We ran hybrid DFT (HSE06) on ScAg$_2$Si$_2$ (I4/mmm, #139) and found that its cell volume V is 174.9 Å³, its number of formula units Z is 2 and its volume per atom is 17.49 Å³. We ran DFT (r2SCAN) on ScIn(BO$_3$)$_2$ (R-3, #148) and found that its cell volume V (hexagonal axes, Z = 3) is 307.5 Å³. We ran PET-MAD-S 1.6 (machine-learned potential) on In$_5$P$_4$Sb (Imm2, #44) and found that its cell volume V is 546.4 Å³, its number of formula units Z is 2 and its volume per atom is 27.32 Å³. We ran DFT-PBE on Fe$_5$B$_2$Si (I4/mcm, #140) and found that its cell volume V is 312.0 Å³ and its number of formula units Z is 4.